Simulation summary

| Crystal | Symmetry | Case | Theory | Remark | Result | experiment |
|---|---|---|---|---|---|---|
| wurtzite ZnO | P63mc | silicon dopant on a zinc site paired with a nitrogen dopant on an oxygen site | hybrid DFT (HSE06) | shallow levels aren't counted | charge state stable across the entire band gap 1 e | - |
| Ba3Al2As4 | C2/c | - | r2SCAN+rVV10 | - | distance to the convex hull 10 meV/atom; energy of cohesion 4.11 eV atom⁻¹; D_calc 4.75 g/cm^3 | Ba3Al2As4 (orthorhombic): density = 4.909 g/cm³ (200 K, from X-ray cell) |
| SrPtAs | P63/mmc | - | DFT (r2SCAN) | - | ε_2^inter(3 eV) 5.0; ε_2^inter(5 eV) 5.4 | - |
| Ga3AlO6 | R-3 | Ga vacancy, site 6c at 0 0 0.32 | hybrid DFT (HSE06) | - | charge-state transition level (2-/3-) referenced to the VBM 1.93 eV; charge-state transition level (2-/3-) under the CBM 3.36 eV | - |
| Y0.967Ni0.033N | Fm-3m | random alloy | DFT (r2SCAN) | - | enthalpy of formation -1.85 eV atom⁻¹ | - |
| Cd3HgZn3S7 | R3m | - | DD-RSH-CAM+SOC | - | computed band gap 2.08 eV | - |
| Y2BiO2 | I4/mmm | - | DFT (r2SCAN) | - | dω_max/dP 6.4 cm-1/GPa; mode Grüneisen parameter γ(ω_max) 0.88; smallest Gruneisen parameter of phonon modes at 50 cm-1 and above 0.6; B 74 GPa | - |
| Zr3ZnAl | Cmcm | - | DFT (r2SCAN) | - | colour parameter L* 82; a* (CIELAB colour) -3; b* value 2; chroma C* 3 | - |
| C8H4F3N | P21/c | vacant nitrogen site | r2SCAN+rVV10 with HSE06 band edges | - | charge-state transition level (+/0) referenced to the VBM 0.96 eV; charge-state transition level (+/0) under the CBM 3.81 eV; charge-state transition level (0/-) referenced to the VBM 4.43 eV; charge-state transition level (0/-) under the CBM 0.34 eV | - |
| CoTi2O5 | Cmcm | - | hybrid DFT (HSE06) | - | E (HSE06) 194 GPa; shear elastic modulus 72.8 GPa; K_HSE06 193 GPa | - |
| Y6PS5 | C2/m | - | DFT (r2SCAN) | - | elastic constant C46 31.2 GPa | - |
| hexagonal Dy2O3 | - | - | DFT (r2SCAN) | - | computed band gap 0.55 eV | Dy2O3 (Ia-3): band gap = 5.0 eV |